With r²SCAN, we obtain for Rh3Ga5 [P-1] (remark: metallic, and in good metals electrons carry most of the heat) a bulk-to-shear modulus ratio of 2.44, a longitudinal speed of sound of 5.09 km/s, a transverse speed of sound of 2.62 km/s, a mean sound speed of 2.93 km/s, a Debye temperature of 354 K and a theoretical minimum κ_L of 0.95 W/(m K).

With r²SCAN, we obtain for HfNiPtZn [I-4m2] (remark: metallic, and in good metals electrons carry most of the heat) a bulk-to-shear modulus ratio of 3.47, a longitudinal speed of sound of 4.27 km/s, a transverse speed of sound of 1.95 km/s, a mean sound speed of 2.20 km/s, a Debye temperature of 266 K and a theoretical minimum κ_L of 0.75 W/(m K).

Calculations on Ga4As3P [P-43m] with r²SCAN yield a bulk-to-shear modulus ratio of 1.52, a longitudinal speed of sound of 5.33 km/s, a transverse speed of sound of 3.16 km/s, a mean sound speed of 3.50 km/s, a Debye temperature of 371 K and a theoretical minimum κ_L of 0.82 W/(m K).

Calculations on Sc2TeO6 [P321] with r²SCAN yield a bulk-to-shear modulus ratio of 2.30, a longitudinal speed of sound of 7.37 km/s, a transverse speed of sound of 3.87 km/s, a mean sound speed of 4.33 km/s, a Debye temperature of 565 K and a theoretical minimum κ_L of 1.6 W/(m K).

Calculations on Pd5Au2Te [I4/mmm] with r²SCAN (remark: metallic, and in good metals electrons carry most of the heat) yield a bulk-to-shear modulus ratio of 5.70, a longitudinal speed of sound of 3.82 km/s, a transverse speed of sound of 1.44 km/s, a mean sound speed of 1.64 km/s, a Debye temperature of 192 K and a theoretical minimum κ_L of 0.58 W/(m K).

With r²SCAN, we obtain for Ca2RuAgN [P4/mmm] (remark: metallic, and in good metals electrons carry most of the heat) a bulk-to-shear modulus ratio of 1.90, a longitudinal speed of sound of 5.19 km/s, a transverse speed of sound of 2.89 km/s, a mean sound speed of 3.22 km/s, a Debye temperature of 358 K and a theoretical minimum κ_L of 0.85 W/(m K).

Calculations on Th2Ta2O9 [C2221] with r²SCAN yield a bulk-to-shear modulus ratio of 2.46, a longitudinal speed of sound of 5.58 km/s, a transverse speed of sound of 2.86 km/s, a mean sound speed of 3.21 km/s, a Debye temperature of 407 K and a theoretical minimum κ_L of 1.1 W/(m K).

With r²SCAN, we obtain for SrCa6Zn2 [C2/m] (remark: metallic, and in good metals electrons carry most of the heat) a bulk-to-shear modulus ratio of 1.63, a longitudinal speed of sound of 4.00 km/s, a transverse speed of sound of 2.33 km/s, a mean sound speed of 2.58 km/s, a Debye temperature of 233 K and a theoretical minimum κ_L of 0.44 W/(m K).